DFT results

r2SCAN+U predicts that LiTl3V2Cl9 (#12) has a ΘCW of 58 K.